Formula; Space group; System; Theory; Result
Ga0.036B0.964As; F-43m; disordered solid solution; r2SCAN; "mixing energy per atom (ΔE_mix) 27.7 meV per atom; solid-solution interaction parameter W 1.584 eV per shared site; D_calc 5.22 g/cm3; relative excess volume V^E/V_Vegard 0.1 %"
Bi0.733Sb1.267Te3; R-3m; random alloy; r2SCAN+rVV10; "mixing energy per atom (ΔE_mix) 1.4 meV per atom; solid-solution interaction parameter W 0.015 eV per shared site; D_calc 6.81 g/cm3; relative excess volume V^E/V_Vegard 0.0 %"
Zr0.242Sn0.758Se2; P-3m1; disordered solid solution; r2SCAN+rVV10; "mixing energy per atom (ΔE_mix) 34.8 meV per atom; solid-solution interaction parameter W 0.569 eV per shared site; D_calc 5.66 g/cm3; relative excess volume V^E/V_Vegard 0.9 %"
CaCuRhSi2; I4/mmm; disordered solid solution; r2SCAN; "mixing energy per atom (ΔE_mix) 35.2 meV per atom; solid-solution interaction parameter W 0.352 eV per shared site; D_calc 5.33 g/cm3; relative excess volume V^E/V_Vegard 0.3 %"
ZnSe0.511Te0.489; F-43m; disordered solid solution; r2SCAN+rVV10; "mixing energy per atom (ΔE_mix) 19.3 meV per atom; solid-solution interaction parameter W 0.155 eV per shared site; D_calc 5.56 g/cm3; relative excess volume V^E/V_Vegard -0.1 %"
Ti0.625Ir0.375O2; Pbca; random alloy; r2SCAN; "mixing energy per atom (ΔE_mix) 38.5 meV per atom; solid-solution interaction parameter W 0.492 eV per shared site; net spin magnetization 0.00 μ_B/atom; D_calc 6.77 g/cm3; relative excess volume V^E/V_Vegard 0.1 %"
Cu0.875Ag0.125AlTe2; I-42d; random alloy; r2SCAN+rVV10; "mixing energy per atom (ΔE_mix) 3.1 meV per atom; solid-solution interaction parameter W 0.112 eV per shared site; D_calc 5.32 g/cm3; relative excess volume V^E/V_Vegard 0.0 %"
CuRh0.767Ga0.233O2; R-3m; disordered solid solution; r2SCAN; "mixing energy per atom (ΔE_mix) -6.9 meV per atom; solid-solution interaction parameter W -0.153 eV per shared site; D_calc 6.88 g/cm3; relative excess volume V^E/V_Vegard 0.1 %"
Mg2Ge0.886Si0.114; Fm-3m; disordered solid solution; r2SCAN; "mixing energy per atom (ΔE_mix) 0.0 meV per atom; solid-solution interaction parameter W 0.000 eV per shared site; D_calc 2.99 g/cm3; relative excess volume V^E/V_Vegard 0.0 %"
AgIn0.1Ga0.9O2; R-3m; disordered solid solution; r2SCAN; "mixing energy per atom (ΔE_mix) 8.4 meV per atom; solid-solution interaction parameter W 0.372 eV per shared site; D_calc 7.27 g/cm3; relative excess volume V^E/V_Vegard -0.1 %"
Zr0.5Hf0.5SiO4; I4_1/amd; disordered solid solution; r2SCAN; "mixing energy per atom (ΔE_mix) 0.2 meV per atom; solid-solution interaction parameter W 0.005 eV per shared site; D_calc 5.78 g/cm3; relative excess volume V^E/V_Vegard 0.0 %"
Lu0.5Ti0.5B2; P6/mmm; disordered solid solution; r2SCAN; "mixing energy per atom (ΔE_mix) 59.5 meV per atom; solid-solution interaction parameter W 0.714 eV per shared site; D_calc 7.53 g/cm3; relative excess volume V^E/V_Vegard 0.2 %"